Calculated properties

We ran r²SCAN on Y2Ir2Ge (space group C2/c) and found that its unscreened intraband plasma energy is 2.75 eV, its lowest unscreened intraband plasma energy over electric-field directions is 2.29 eV, its lowest plasmon frequency is 14.44 eV, its solar energy absorption of an opaque layer is 48 %, its T$_{vis}$ of a 10 nm film is 32 % and its bandwidth of hyperbolic dispersion is 0.00 eV.
When HfNi2Pd (space group P4/mmm) is calculated with r²SCAN, the unscreened intraband plasma energy is 2.56 eV, the lowest unscreened intraband plasma energy over electric-field directions is 2.24 eV, the lowest plasmon frequency is 15.36 eV, the solar energy absorption of an opaque layer is 42 %, the T$_{vis}$ of a 10 nm film is 9 % and the bandwidth of hyperbolic dispersion is 0.00 eV.
When Ca1 La3 N4 (space group No. 221) is calculated with r²SCAN, the unscreened intraband plasma energy is 3.36 eV, the lowest plasmon frequency is 11.73 eV, the solar energy absorption of an opaque layer is 71 %, the T$_{vis}$ of a 10 nm film is 70 % and the average interband dielectric loss factor ε″ over the 800–2500 nm band is 1.8.
When Au1 Sn4 Te5 (space group No. 139) is calculated with r2SCAN+rVV10, the unscreened intraband plasma energy is 3.86 eV, the lowest unscreened intraband plasma energy over electric-field directions is 3.25 eV, the lowest plasmon frequency is 15.32 eV, the plasmonic quality factor −ε$_{1}$/ε$_{2}$ at 633 nm is 0.57, the solar energy absorption of an opaque layer is 31 % and the T$_{vis}$ of a 10 nm film is 13 %.
When Ti2TcGa (space group P4/mmm) is calculated with r²SCAN, the unscreened intraband plasma energy is 3.04 eV, the lowest unscreened intraband plasma energy over electric-field directions is 2.91 eV, the lowest plasmon frequency is 15.90 eV, the solar energy absorption of an opaque layer is 45 %, the T$_{vis}$ of a 10 nm film is 14 % and the bandwidth of hyperbolic dispersion is 0.00 eV.
When Sn2Te2Se (space group R-3m) is calculated with r2SCAN+rVV10, the unscreened intraband plasma energy is 3.45 eV, the lowest unscreened intraband plasma energy over electric-field directions is 3.13 eV, the lowest plasmon frequency is 15.85 eV, the solar energy absorption of an opaque layer is 53 %, the T$_{vis}$ of a 10 nm film is 37 % and the bandwidth of hyperbolic dispersion is 0.00 eV.
We ran r²SCAN on Hf2GeSi (space group P21/m) and found that its unscreened intraband plasma energy is 2.74 eV, its lowest unscreened intraband plasma energy over electric-field directions is 2.58 eV, its lowest plasmon frequency is 18.65 eV, its solar energy absorption of an opaque layer is 45 %, its T$_{vis}$ of a 10 nm film is 26 % and its bandwidth of hyperbolic dispersion is 0.00 eV.
When Al3 Au4 La2 Si1 (space group No. 115) is calculated with r²SCAN, the unscreened intraband plasma energy is 4.78 eV, the lowest unscreened intraband plasma energy over electric-field directions is 3.36 eV, the lowest plasmon frequency is 12.78 eV, the solar energy absorption of an opaque layer is 41 %, the T$_{vis}$ of a 10 nm film is 25 % and the bandwidth of hyperbolic dispersion is 0.00 eV.
We ran r²SCAN on antiperovskite Ce$_{3}$AlN (space group No. 221) and found that its unscreened intraband plasma energy is 2.54 eV, its lowest plasmon frequency is 12.24 eV, its plasmonic quality factor −ε$_{1}$/ε$_{2}$ at 633 nm is 0.32, its solar energy absorption of an opaque layer is 43 %, its T$_{vis}$ of a 10 nm film is 32 % and its average interband dielectric loss factor ε″ over the 800–2500 nm band is 39.
When Al4 Ni1 Sr1 (space group No. 63) is calculated with r²SCAN, the unscreened intraband plasma energy is 4.83 eV, the lowest unscreened intraband plasma energy over electric-field directions is 3.54 eV, the lowest plasmon frequency is 14.02 eV, the plasmonic quality factor −ε$_{1}$/ε$_{2}$ at 633 nm is 0.28, the solar energy absorption of an opaque layer is 35 % and the T$_{vis}$ of a 10 nm film is 21 %.
We ran r2SCAN+rVV10 on As1 Bi1 Ca2 Ga1 (space group No. 11) and found that its unscreened intraband plasma energy is 2.21 eV, its lowest unscreened intraband plasma energy over electric-field directions is 1.42 eV, its lowest plasmon frequency is 12.97 eV, its solar energy absorption of an opaque layer is 63 %, its T$_{vis}$ of a 10 nm film is 40 % and its bandwidth of hyperbolic dispersion is 0.08 eV.
We ran r²SCAN on Cu2 Pt2 Zr1 (space group No. 12) and found that its unscreened intraband plasma energy is 4.88 eV, its lowest unscreened intraband plasma energy over electric-field directions is 3.99 eV, its lowest plasmon frequency is 21.66 eV, its solar energy absorption of an opaque layer is 44 %, its T$_{vis}$ of a 10 nm film is 20 % and its bandwidth of hyperbolic dispersion is 0.00 eV.